Calculated properties

Q: What does r2SCAN give for monoclinic LiCuF₅ [C2/c, no. 15]?
A: The energy above hull is 68 meV/atom, the cohesive energy is 3.23 eV/atom and the density is 3.20 g/cm³.

Task: estimate the r2SCAN+U+rVV10 result for K2LiMoCl6 [R-3m].
Answer: energy above hull 14 meV/atom and density 2.67 g/cm³

Task: estimate the r2SCAN result for orthorhombic SrCu₂GeSe₄ [I222, no. 23].
Answer: energy above hull 58 meV/atom, cohesive energy 3.71 eV/atom and density 5.18 g/cm³
Experiment gives SrCu2GeSe4 (orthorhombic, Ama2) a density of 5.279 g/cm³ (single crystal, from X-ray cell).

Q: What does r2SCAN+rVV10 give for monoclinic Rb₂KPbCl₆ [P2₁/c, no. 14]?
A: The energy above hull is 52 meV/atom, the cohesive energy is 3.18 eV/atom, the density is 3.24 g/cm³ and the formation energy with spin-orbit coupling is -1.798 eV/atom.

Task: estimate the r2SCAN+rVV10 result for C14H10Li2O6 [P21/c].
Answer: energy above hull 166 meV/atom, cohesive energy 5.30 eV/atom and density 1.61 g/cm³

Q: What does r2SCAN give for monoclinic AgScSi₂O₆ [C2/c, no. 15]?
A: The energy above hull is 6 meV/atom, the cohesive energy is 6.14 eV/atom and the density is 4.33 g/cm³.

Q: What does r2SCAN+rVV10 give for CBr3F [Pnma]?
A: The energy above hull is 198 meV/atom, the cohesive energy is 2.92 eV/atom and the density is 3.56 g/cm³.

Task: estimate the r2SCAN result for tetragonal SrNp₂F₁₂ [I4/mcm, no. 140].
Answer: energy above hull 2 meV/atom, cohesive energy 5.15 eV/atom, density 5.40 g/cm³ and formation energy with spin-orbit coupling -3.765 eV/atom